Crystal	Space group	Case	Method	Remark	Formation energy [eV per atom]
Ba2Cs2O6Te	No. 12	-	r²SCAN	-	-2.02
sodium indium plutonium chloride (NaInPu2Cl8)	No. 10	-	r²SCAN+U	-	-2.09
VMo4 intermetallic	No. 12	-	r²SCAN	-	-0.08
C4HfSi2W	No. 156	ordered P3m1 structure with 10% unlike-atom pairs	LAK	doubtful: it includes the strain energy of another functional's geometry	0.05
BCr2InS6	No. 2	-	r²SCAN+rVV10	-	-0.78
zinc gallium titanium oxide (ZnGa2TiO6)	No. 14	-	r²SCAN	-	-2.34
copper gold germanide (Cu2Au4Ge)	No. 65	-	r²SCAN	-	0.06
La5Pt5Au2	C2/m	-	r²SCAN	-	-1.11